Calculations on La2Ru2GaSn in Cm with r2SCAN yield a permittivity at 633 nm (ε1) of 5.3 and a permittivity at 633 nm (ε2) of 21.
Calculations on HfZrAg2Ge4 in P4mm with r2SCAN yield a permittivity at 633 nm (ε1) of -2.2 and a permittivity at 633 nm (ε2) of 29.